Simulation summary

When Ni2 Sc3 Te2 in P-3m1 is calculated with r2SCAN meta-GGA, the cell volume V (Z = 1) is 147.6 Å³ and the volume per atom is 21.09 Å³.

When Ta2RuCu in P4mm is calculated with r2SCAN meta-GGA, the cell volume V (4 atoms) is 61.30 Å³.

When Al15 La4 V1 in R-3m is calculated with DFT (PBE), the cell volume V (hexagonal axes) is 1244 Å³ and the number of atoms in the cell is 60.

We ran optPBE-vdW on La1 O6 Ru1 Sb1 in P312 and found that its cell volume V is 128.1 Å³, its number of atoms in the cell is 9 and its volume per atom is 14.24 Å³.

We ran r2SCAN+rVV10 on Br6 Mg1 Pu1 in P-31m and found that its cell volume V is 261.1 Å³, its number of formula units Z is 1 and its volume per atom is 32.64 Å³.

We ran r2SCAN meta-GGA on Cd1 Mg3 O2 S2 in C2 and found that its cell volume V is 276.0 Å³ and its number of formula units Z is 2.

When marcasite-type ruthenium diantimonide is calculated with PET-OMAD-S (machine-learned potential), the cell volume V (Z = 2) is 126.0 Å³ and the volume per atom is 21.00 Å³.

We ran vdW-DF-cx on Au2 Si1 Te3 in Cmc21 and found that its cell volume V (Z = 4) is 685.1 Å³ and its volume per atom is 28.55 Å³.

When SrLiIn4Pd2 in Immm is calculated with r2SCAN+SOC, the cell volume V is 356.3 Å³, the number of atoms in the cell is 16 and the volume per atom is 22.27 Å³.

When In1 P1 S4 in I-4 is calculated with DFT-LDA, the cell volume V is 271.0 Å³ and the number of atoms in the cell is 12.

When Al1 Cs1 O4 Pb1 in I-4 is calculated with DFT (PBE), the cell volume V (14 atoms) is 301.7 Å³.

We ran r2SCAN meta-GGA on Li29Zn2O(CN2)15(NH2) in P1 and found that its cell volume V is 944.0 Å³ and its number of atoms in the cell is 80.

We ran r2SCAN meta-GGA on Bi1 F5 Rb2 in P4/mmm and found that its cell volume V (Z = 1) is 193.9 Å³.

When Cs3 Ho1 Sb2 in Ibam is calculated with r2SCAN+rVV10, the cell volume V (Z = 4) is 1171 Å³.

We ran DFT (PBE) on platinum (Pt) in Fm-3m and found that its cell volume V (4 atoms) is 62.47 Å³.

When Dy3 Te2 Tl1 in C2/m is calculated with r2SCAN meta-GGA, the cell volume V is 709.2 Å³ and the number of atoms in the cell is 24.